We ran LDA on TiGa2 (P6/mmm, No. 191) and found that its total magnetic moment is 0.00 μB/formula unit.
When K2ZnO2 (Ibam, No. 72) is calculated with HSE, the total magnetic moment per formula unit is 0.00 μB.
When Co2P-type MnFeP is calculated with r²SCAN, the total spin moment is 4.0 μB per formula unit.
We ran r²SCAN on NbVCN (P-3m1) and found that its total magnetic moment is 0.00 μB/formula unit.